First-principles data

At the r²SCAN with HSE06 band edges level, Cl at the O position (Cl_O) in scheelite lutetium niobate (I41/a) shows a (+/0) defect level above the top of the valence band of 3.85 eV and a donor ionization energy (+/0) of 1.50 eV.
At the HSE06 level, Mg at the Er position (Mg_Er) in ErNaCs2Cl6 (Fm-3m) (remark: further charges may be stable; 4f levels left out) shows a (+/0) defect level above the top of the valence band of 1.03 eV, a donor ionization energy (+/0) of 5.68 eV, an acceptor ionization energy (0/-) of 1.10 eV and a (0/-) defect level below the bottom of the conduction band of 5.62 eV.
According to HSE06, F at the S position (F_S) in Ag10Si3S11 (P-1) (crystallographic site 2i, (x, y, z) = (0.28, 0.16, 0.61)) has a (+/-) defect level above the top of the valence band of 1.68 eV and a (+/-) defect level below the bottom of the conduction band of 0.33 eV.
At the DD-RSH-CAM level, Cr at the Sc position (Cr_Sc) in ScBa2O3F (I4mm) shows a (2+/+) defect level above the top of the valence band of 1.01 eV, a (2+/+) defect level below the bottom of the conduction band of 5.49 eV, a (+/0) defect level above the top of the valence band of 1.90 eV, a donor ionization energy (+/0) of 4.60 eV, an acceptor ionization energy (0/-) of 4.99 eV and a (0/-) defect level below the bottom of the conduction band of 1.52 eV.
According to r2SCAN, B at the Al position (B_Al) in a-Al50N50 (averaged over sites) (remark: the same calculation in HSE06 failed its lab check in oxides; a learned potential made the glass) has a (+/0) defect level above the top of the valence band of 0.02 eV and an acceptor ionization energy (0/-) of 2.70 eV.
At the r²SCAN+rVV10 with HSE06 band edges level, Ru at the B position (Ru_B) in h-boron nitride (P63/mmc) shows a (+/0) defect level above the top of the valence band of 1.96 eV, a donor ionization energy (+/0) of 3.56 eV, an acceptor ionization energy (0/-) of 3.19 eV and a (0/-) defect level below the bottom of the conduction band of 2.33 eV.
At the HSE06 level, the H interstitial (H_i) in Bi2TeO6 (P21/c) (remark: further charges may be stable) shows a (+/-) defect level above the top of the valence band of 3.17 eV and a (+/-) defect level below the bottom of the conduction band of 1.74 eV.
According to HSE06, a defect pair of Cd at the In position and Cd at the In position (Cd_In–Cd_In) in zincblende indium phosphide (remark: the host may rearrange around Cd_In–Cd_In(+1)) has a (+/-) defect level above the top of the valence band of 0.04 eV and a (+/-) defect level below the bottom of the conduction band of 1.32 eV.
According to r²SCAN with HSE06 band edges, Al at the Si position (Al_Si) in X1-yttrium orthosilicate (remark: further charges may be stable) has an acceptor ionization energy (0/-) of 1.26 eV and a (0/-) defect level below the bottom of the conduction band of 5.26 eV.
According to PBE0, Si on Al's site next to Si on Al's site in θ-Al2O3 (C2/m) has a (2+/0) defect level above the top of the valence band of 5.67 eV and a (0/2-) defect level above the top of the valence band of 6.66 eV.
According to DD-RSH-CAM, Si at the P position (Si_P) in SrP3 (C2/m) (crystallographic site 4i, (x, y, z) = (0.42, 0, 0.13)) has an acceptor ionization energy (0/-) of 0.04 eV and a (0/-) defect level below the bottom of the conduction band of 0.94 eV.
According to r²SCAN with HSE06 band edges, Al at the Zn position (Al_Zn) in ZnCd2O3 (Imm2) (remark: further charges may be stable; Its formation energy is below zero at every Fermi level, so either the crystal takes up this defect in bulk, or a competing phase that would limit it isn't listed) has a (+/0) defect level above the top of the valence band of 1.25 eV and a donor ionization energy (+/0) of 0.01 eV.
According to HSE06, a N monovacancy (V_N) in C17H16N2 (P-1) (crystallographic site 2i, (x, y, z) = (0.17, 0.87, 0.19)) has a (+/0) defect level above the top of the valence band of 0.36 eV, a donor ionization energy (+/0) of 3.22 eV, an acceptor ionization energy (0/-) of 3.14 eV and a (0/-) defect level below the bottom of the conduction band of 0.44 eV.
According to HSE06, a Hg interstitial (Hg_i) in ordered Mg0.5Hg0.5Te (I-42d) (remark: further charges may be stable) has a (2+/0) defect level above the top of the valence band of 0.92 eV and a (2+/0) defect level below the bottom of the conduction band of 0.71 eV.
At the DD-RSH-CAM level, an O monovacancy (V_O) in Zr3O3N2 (Cmcm) (8f (0, 0.04, 0.12)) (remark: further charges may be stable) shows a (2+/+) defect level above the top of the valence band of 2.79 eV, a (2+/+) defect level below the bottom of the conduction band of 2.02 eV, a (+/0) defect level above the top of the valence band of 3.38 eV and a donor ionization energy (+/0) of 1.44 eV.
At the r²SCAN with HSE06 band edges level, Li at the Mg position (Li_Mg) in MgTe2O5 (Pbcn) shows an acceptor ionization energy (0/-) of 0.05 eV and a (0/-) defect level below the bottom of the conduction band of 3.32 eV.
At the HSE06 level, interstitial H in BaGe2P2 (P42mc) shows a (+/-) defect level above the top of the valence band of 1.00 eV and a (+/-) defect level below the bottom of the conduction band of 0.26 eV.
According to HSE06, La at the Hg position (La_Hg) in CdHg2MgTe4 (I-42m) has a (+/0) defect level above the top of the valence band of 1.11 eV and a donor ionization energy (+/0) of 0.00 eV.
At the r²SCAN+rVV10 with HSE06 band edges level, S at the Cl position (S_Cl) in tungsten dichloride dioxide (Pmc21) (remark: further charges may be stable) shows a (3+/+) defect level above the top of the valence band of 1.55 eV, a (3+/+) defect level below the bottom of the conduction band of 1.65 eV, a (+/-) defect level above the top of the valence band of 2.04 eV and a (+/-) defect level below the bottom of the conduction band of 1.15 eV.
According to DD-RSH-CAM, Si at the Al position (Si_Al) in SnAl4Se7 (Pc) (Wyck. 2a, frac. coords. 0 0.06 0) has a (+/-) defect level above the top of the valence band of 2.61 eV and a (+/-) defect level below the bottom of the conduction band of 1.04 eV.
At the r²SCAN+rVV10 with HSE06 band edges level, N on Se's site in K2AgAs3Se6 (P21/c) (site 4e at 0.22 0.09 0.92) shows an acceptor ionization energy (0/-) of 0.62 eV and a (0/-) defect level below the bottom of the conduction band of 1.52 eV.
At the DD-RSH-CAM level, the Li interstitial (Li_i) in actinium chloride (P63/m) (remark: further charges may be stable) shows a (+/0) defect level above the top of the valence band of 7.34 eV and a donor ionization energy (+/0) of 0.61 eV.
At the r²SCAN with HSE06 band edges level, Ti at the Nb position (Ti_Nb) in Nb2Li8O9 (P-1) (crystallographic site 2i, (x, y, z) = (0.14, 0.12, 0.86)) (remark: further charges may be stable) shows a (+/-) defect level above the top of the valence band of 1.11 eV and a (+/-) defect level below the bottom of the conduction band of 3.83 eV.
According to PBE0, S at the O position (S_O) in α-quartz germanium dioxide (remark: the host may rearrange around S_O(+2)) has a (2+/+) defect level above the top of the valence band of 1.64 eV.
At the r²SCAN with HSE06 band edges level, Nb on Zr's site in c-Zr3N4 (I-43d) shows a (+/0) defect level above the top of the valence band of 1.56 eV and a donor ionization energy (+/0) of 0.00 eV.
At the r²SCAN+rVV10 with HSE06 band edges level, Re at the W position (Re_W) in ordered W0.5Mo0.5Se2 (Cmm2) shows a (+/0) defect level above the top of the valence band of 1.01 eV, a donor ionization energy (+/0) of 0.48 eV, an acceptor ionization energy (0/-) of 1.33 eV and a (0/-) defect level below the bottom of the conduction band of 0.17 eV.
At the HSE06 level, S at the F position (S_F) in thorium nitride fluoride (R-3m) shows an acceptor ionization energy (0/-) of 0.04 eV and a (0/-) defect level below the bottom of the conduction band of 3.24 eV.
According to HSE06, Cl on O's site in Ag2Ti4O9 (C2/m) (site 4i at 0.48 0 0.14) has a (+/0) defect level above the top of the valence band of 2.28 eV and a donor ionization energy (+/0) of 0.89 eV.
At the r²SCAN with HSE06 band edges level, C at the As position (C_As) in 2H-gallium arsenide shows an acceptor ionization energy (0/-) of 0.04 eV and a (0/-) defect level below the bottom of the conduction band of 1.31 eV. In the lab, GaAs (F-43m) shows a defect level above the valence band of 0.03 eV (for C, shallow acceptor, As site). In the lab, GaAs (phase not stated) shows a defect level above the valence band of 26 meV (for C, 5 K, shallow acceptor, free-to-bound photoluminescence).
At the r²SCAN with HSE06 band edges level, O vacancy in columbite-type MgV2O6 (Pbcn) (site 8d at 0.08 0.12 0.6) (remark: further charges may be stable) shows a (2+/+) defect level above the top of the valence band of 2.57 eV and a (2+/+) defect level below the bottom of the conduction band of 0.99 eV.
According to HSE06, C on P's site in CoP3 (Im-3) has an acceptor ionization energy (0/-) of 0.00 eV and a (0/-) defect level below the bottom of the conduction band of 0.19 eV.
According to r²SCAN with HSE06 band edges, a S-on-O antisite (S_O) in K3Ge(OH)S3·H2O (P-1) (crystallographic site 2i, (x, y, z) = (0.4, 0.0, 0.29)) (remark: further charges may be stable) has a (+/0) defect level above the top of the valence band of 0.86 eV and a donor ionization energy (+/0) of 3.42 eV.